Computed values

r²SCAN run on Cs2SiF6 in Fm-3m finished: unit cell volume (Z = 4) = 701.4 Å³
HSE06+D3 run on InAsSe3 in R3m finished: unit cell volume (hexagonal axes, 15 atoms) = 342.4 Å³
GGA-PBE run on NaCs6SbTe in P-6 finished: unit cell volume = 555.5 Å³, number of formula units Z = 1
optB88-vdW run on MgGeO3 ilmenite finished: unit cell volume (hexagonal axes) = 306.5 Å³, number of atoms in the cell = 30, volume per atom = 10.22 Å³
r²SCAN run on FeNaB2O5 in P-1 finished: unit cell volume = 371.2 Å³, number of formula units Z = 4
r²SCAN run on ZrO2 in P4/n finished: unit cell volume (Z = 10) = 328.5 Å³
AM05 run on TaZrSr2O6 in Fm-3m finished: unit cell volume = 543.9 Å³, number of formula units Z = 4
GGA-PBEsol run on Co5Ti in Cmmm finished: unit cell volume (12 atoms) = 131.1 Å³
PET-OMAD-S (machine-learned potential) run on MoWTa in Fmm2 finished: unit cell volume = 193.7 Å³, number of atoms in the cell = 12, volume per atom = 16.14 Å³
r²SCAN run on rock-salt YS in Fm-3m finished: unit cell volume (Z = 4) = 168.6 Å³
r²SCAN run on La2Ga3Sn3 in Pmmm finished: unit cell volume = 199.2 Å³, number of atoms in the cell = 8
r2SCAN+rVV10 run on Sn2Mg7Na2As8 in P-4m2 finished: unit cell volume (19 atoms) = 471.2 Å³, volume per atom = 24.80 Å³
MEAM (force field) run on Co2Fe3Mn2 in Cm (remark: doubtful: this method may have relaxed the cell to another structure than the given one) finished: unit cell volume = 163.7 Å³, number of formula units Z = 2
HSEsol run on Cs2PdI2Cl4 in I4/mmm finished: unit cell volume (18 atoms) = 580.7 Å³
GGA-PBE run on ordered In0.5Ga0.25Al0.25Sb in Pm finished: unit cell volume (8 atoms) = 266.0 Å³
r²SCAN run on ZnCu4Ti2 in Immm finished: unit cell volume (14 atoms) = 184.2 Å³
GGA-PBEsol run on PbCoRhTi in R3m finished: unit cell volume (hexagonal axes, 12 atoms) = 183.3 Å³
optPBE-vdW run on CoIrYSi2 in I-4m2 finished: unit cell volume = 158.7 Å³, number of formula units Z = 2, volume per atom = 15.87 Å³
HISS run on CuRuW2 in Cmmm finished: unit cell volume = 112.4 Å³, number of formula units Z = 2
r2SCAN+rVV10 run on SnErKBr6 in P312 finished: unit cell volume (9 atoms) = 322.3 Å³
MACE-MPA-0+D3(BJ) (machine-learned potential) run on 1T-HfS2 in P-3m1 finished: unit cell volume (3 atoms) = 64.77 Å³
HSE12s run on V5Se2S2 in C2/m finished: unit cell volume = 258.9 Å³, number of formula units Z = 2, volume per atom = 14.39 Å³
rVV10 run on Sb6SeTe8 in C2/m finished: unit cell volume (30 atoms) = 1006 Å³, volume per atom = 33.52 Å³
PET-OMat-S (machine-learned potential) run on GaNi5P in P4/mmm finished: unit cell volume = 80.99 Å³, number of atoms in the cell = 7